{"formula": "trigonal In2 S1", "sg": "P31m", "xc": "r2SCAN+rVV10", "abs. cross section per particle volume (small sphere in water, 400–700 nm) [μm²/μm³]": 14, "abs. cross section per particle volume (small sphere in water, 700–1350 nm) [μm²/μm³]": 4.4}
{"formula": "CuGaSn", "sg": "R-3m", "xc": "r2SCAN", "abs. cross section per particle volume (small sphere in water, 400–700 nm) [μm²/μm³]": 6.9, "abs. cross section per particle volume (small sphere in water, 700–1350 nm) [μm²/μm³]": 3.3}
{"formula": "rhombohedral Cr3 Ga1 Nb2", "sg": "R-3m", "xc": "r2SCAN", "abs. cross section per particle volume (small sphere in water, 400–700 nm) [μm²/μm³]": 10, "abs. cross section per particle volume (small sphere in water, 700–1350 nm) [μm²/μm³]": 3.4}
{"formula": "Ag2Au3", "sg": "I4/mmm", "xc": "r2SCAN", "abs. cross section per particle volume (small sphere in water, 400–700 nm) [μm²/μm³]": 36, "abs. cross section per particle volume (small sphere in water, 700–1350 nm) [μm²/μm³]": 0.77}
{"formula": "monoclinic Co1 Ge4 Ir2", "sg": "C2/m", "xc": "r2SCAN", "abs. cross section per particle volume (small sphere in water, 400–700 nm) [μm²/μm³]": 11, "abs. cross section per particle volume (small sphere in water, 700–1350 nm) [μm²/μm³]": 5.7}
{"formula": "monoclinic Bi1 Ca2 Pd6", "sg": "C2/m", "xc": "r2SCAN", "abs. cross section per particle volume (small sphere in water, 400–700 nm) [μm²/μm³]": 22, "abs. cross section per particle volume (small sphere in water, 700–1350 nm) [μm²/μm³]": 5.7}
{"formula": "Mg6AgSn", "sg": "P4/mmm", "xc": "r2SCAN", "abs. cross section per particle volume (small sphere in water, 400–700 nm) [μm²/μm³]": 10, "abs. cross section per particle volume (small sphere in water, 700–1350 nm) [μm²/μm³]": 2.5}
{"formula": "orthorhombic Hf1 Sc1 Si4", "sg": "Amm2", "xc": "r2SCAN", "abs. cross section per particle volume (small sphere in water, 400–700 nm) [μm²/μm³]": 12, "abs. cross section per particle volume (small sphere in water, 700–1350 nm) [μm²/μm³]": 4.4}
{"formula": "monoclinic Au1 Zn11 Zr1", "sg": "C2/m", "xc": "r2SCAN", "abs. cross section per particle volume (small sphere in water, 400–700 nm) [μm²/μm³]": 10, "abs. cross section per particle volume (small sphere in water, 700–1350 nm) [μm²/μm³]": 4.5}
{"formula": "orthorhombic Ba2 In1 O1", "sg": "Cmcm", "xc": "r2SCAN+rVV10", "abs. cross section per particle volume (small sphere in water, 400–700 nm) [μm²/μm³]": 29, "abs. cross section per particle volume (small sphere in water, 700–1350 nm) [μm²/μm³]": 7.6}
{"formula": "orthorhombic As2 Ca1 Cu1 Sr1", "sg": "Cmc21", "xc": "r2SCAN", "abs. cross section per particle volume (small sphere in water, 400–700 nm) [μm²/μm³]": 7.5, "abs. cross section per particle volume (small sphere in water, 700–1350 nm) [μm²/μm³]": 15}
{"formula": "cubic Ba3 O1 Sb1", "sg": "Pm-3m", "xc": "r2SCAN+rVV10", "abs. cross section per particle volume (small sphere in water, 400–700 nm) [μm²/μm³]": 9.2, "abs. cross section per particle volume (small sphere in water, 700–1350 nm) [μm²/μm³]": 23}
{"formula": "monoclinic Hf6 P2 S1", "sg": "C2/m", "xc": "r2SCAN", "abs. cross section per particle volume (small sphere in water, 400–700 nm) [μm²/μm³]": 15, "abs. cross section per particle volume (small sphere in water, 700–1350 nm) [μm²/μm³]": 4.7}
{"formula": "orthorhombic Cu1 Ga3 Mg2", "sg": "Pmm2", "xc": "r2SCAN", "abs. cross section per particle volume (small sphere in water, 400–700 nm) [μm²/μm³]": 10, "abs. cross section per particle volume (small sphere in water, 700–1350 nm) [μm²/μm³]": 3.3}
{"formula": "orthorhombic La2 P1 Pt7 Rh1", "sg": "Amm2", "xc": "r2SCAN", "abs. cross section per particle volume (small sphere in water, 400–700 nm) [μm²/μm³]": 15, "abs. cross section per particle volume (small sphere in water, 700–1350 nm) [μm²/μm³]": 3.9}
{"formula": "tetragonal Au2 Mg4 Sr1", "sg": "P42/mnm", "xc": "r2SCAN", "abs. cross section per particle volume (small sphere in water, 400–700 nm) [μm²/μm³]": 18, "abs. cross section per particle volume (small sphere in water, 700–1350 nm) [μm²/μm³]": 3.4}
{"formula": "orthorhombic Ag2 Au3 Ba2", "sg": "Cmcm", "xc": "r2SCAN", "abs. cross section per particle volume (small sphere in water, 400–700 nm) [μm²/μm³]": 30, "abs. cross section per particle volume (small sphere in water, 700–1350 nm) [μm²/μm³]": 6.5}
{"formula": "tetragonal Ge1 Sc1 Zn2", "sg": "P4/mmm", "xc": "r2SCAN", "abs. cross section per particle volume (small sphere in water, 400–700 nm) [μm²/μm³]": 12, "abs. cross section per particle volume (small sphere in water, 700–1350 nm) [μm²/μm³]": 4.5}
{"formula": "rhombohedral Al1 Y2 Zn16", "sg": "R3m", "xc": "r2SCAN", "abs. cross section per particle volume (small sphere in water, 400–700 nm) [μm²/μm³]": 7.9, "abs. cross section per particle volume (small sphere in water, 700–1350 nm) [μm²/μm³]": 3.8}
{"formula": "cubic Pd1 Rh1 Sc1 Zn1", "sg": "F-43m", "xc": "r2SCAN", "abs. cross section per particle volume (small sphere in water, 400–700 nm) [μm²/μm³]": 20, "abs. cross section per particle volume (small sphere in water, 700–1350 nm) [μm²/μm³]": 5.3}
{"formula": "orthorhombic Ag1 Au3 Ba3", "sg": "Imm2", "xc": "r2SCAN", "abs. cross section per particle volume (small sphere in water, 400–700 nm) [μm²/μm³]": 35, "abs. cross section per particle volume (small sphere in water, 700–1350 nm) [μm²/μm³]": 8.0}
{"formula": "Ti3NbMn", "sg": "C2/m", "xc": "r2SCAN", "abs. cross section per particle volume (small sphere in water, 400–700 nm) [μm²/μm³]": 10, "abs. cross section per particle volume (small sphere in water, 700–1350 nm) [μm²/μm³]": 3.9}
{"formula": "Pt7Ag4", "sg": "C2/m", "xc": "r2SCAN", "abs. cross section per particle volume (small sphere in water, 400–700 nm) [μm²/μm³]": 16, "abs. cross section per particle volume (small sphere in water, 700–1350 nm) [μm²/μm³]": 2.7}
{"formula": "In2Te3", "sg": "P-3m1", "xc": "r2SCAN+rVV10", "abs. cross section per particle volume (small sphere in water, 400–700 nm) [μm²/μm³]": 9.5, "abs. cross section per particle volume (small sphere in water, 700–1350 nm) [μm²/μm³]": 2.7}